First-principles data

Co3OF5 (P-1)
functional: r2SCAN+U
E_VBM − E_VBM(opposite spin): 0.11 eV
energy of the other spin channel's band edge above the conduction band minimum: 2.18 eV

V3Mn3Ag2O12 (C2/c, No. 15)
functional: r2SCAN+U
E_VBM − E_VBM(opposite spin): 0.67 eV
energy of the other spin channel's band edge above the conduction band minimum: 1.52 eV

C14H10N2O6V (P-1, No. 2)
functional: r2SCAN+rVV10
E_VBM − E_VBM(opposite spin): 1.10 eV
energy of the other spin channel's band edge above the conduction band minimum: 0.14 eV

Al4Mn13Sb2Si2O28 (C2/m, No. 12)
functional: r2SCAN+U
E_VBM − E_VBM(opposite spin): 0.01 eV
energy of the other spin channel's band edge above the conduction band minimum: 0.03 eV

Ba3Cu3Sc4O12 (I4/mcm)
functional: r2SCAN+U
E_VBM − E_VBM(opposite spin): 0.69 eV
energy of the other spin channel's band edge above the conduction band minimum: 1.53 eV

(ClO2)RhF5 (P21/c)
functional: r2SCAN+rVV10
E_VBM − E_VBM(opposite spin): 0.28 eV
energy of the other spin channel's band edge above the conduction band minimum: 0.29 eV

TiLi2NaCl6 (P1, No. 1)
functional: r2SCAN+U
E_VBM − E_VBM(opposite spin): 1.71 eV
energy of the other spin channel's band edge above the conduction band minimum: 0.65 eV

La2MgRuO6 (R-3)
functional: r2SCAN
E_VBM − E_VBM(opposite spin): 0.47 eV
energy of the other spin channel's band edge above the conduction band minimum: 2.02 eV

NpB4H16 (P4_2/nmc, No. 137)
functional: r2SCAN+rVV10
E_VBM − E_VBM(opposite spin): 1.26 eV
energy of the other spin channel's band edge above the conduction band minimum: 0.94 eV

EuNaP4O12 (P2_1/c, No. 14)
functional: r2SCAN
E_VBM − E_VBM(opposite spin): 0.07 eV
energy of the other spin channel's band edge above the conduction band minimum: 3.82 eV